Calculated properties

Sr3MnBi2O (space group P4/nmm); r2SCAN; volume of the conventional unit cell (14 atoms): 415.0 Å³
CuSe2 (space group Pa-3); LDA; conventional cell volume (Z = 4): 214.6 Å³
Ti4Cd3B6 (space group No. 187); r2SCAN; cell volume V: 155.6 Å³; number of formula units Z: 1
ZrGeSi2N4O2 (space group No. 1); MACE-MPA-0 (machine-learned potential); volume of the unit cell: 143.4 Å³; number of atoms in the cell: 10
SrTiCl6 (space group No. 148); r2SCAN+rVV10; unit-cell volume (hexagonal axes): 625.2 Å³; number of atoms in the cell: 24
Zr2ZnN (space group No. 12); HSE12s; unit cell volume (8 atoms): 129.3 Å³
CsNaVF2Br4 (space group No. 119); HSE06; volume of the unit cell: 548.5 Å³; number of formula units Z: 2
Fe2As2TeSe (space group P-1); PBEsol; unit-cell volume: 197.1 Å³; number of formula units Z: 2; volume per atom: 16.43 Å³
BiTe (space group P63/mmc); GFN1-xTB (tight binding); cell volume (Z = 2): 118.8 Å³; volume per atom: 29.70 Å³
Sc4GaAlN6 (space group No. 38); PET-OMat-S (machine-learned potential); volume of the unit cell (24 atoms): 261.2 Å³
Pb2SeS (space group C2/m); PET-OMat-S (machine-learned potential); conventional cell volume: 456.4 Å³; number of formula units Z: 4
α-MoB; HSE06; volume of the conventional unit cell: 162.2 Å³; number of formula units Z: 8
ZrTi3O8 (space group No. 12); MACE-MPA-0 (machine-learned potential); cell volume V: 271.3 Å³; number of atoms in the cell: 24
ZnScGaO4 (space group No. 10); HSE06; unit cell volume (Z = 2): 158.9 Å³
AgAuCl2 (space group No. 166); PBEsol; cell volume V (hexagonal axes, 12 atoms): 242.5 Å³
Ni4GeSi3 (space group No. 146); PBE; volume of the unit cell (hexagonal axes, 24 atoms): 287.9 Å³